crystal, symmetry, method, result
Co2 Hf2 Ta1, Immm, r2SCAN, incompressibility 175 GPa
Ga6 Ir1 Mg2, P3̄m1, r2SCAN, volume-normalised absorption cross-section of a small spherical particle in water over 400–700 nm 12 μm²/μm³; volume-normalised absorption cross-section of a small spherical particle in water over 700–1350 nm 3.3 μm²/μm³